Calculated properties

Crystal  Symmetry  Theory  Unit cell volume [Å³]  Number of atoms in the cell
Zr3TiTa2Ge4  Amm2  r2SCAN+rVV10  353.5  20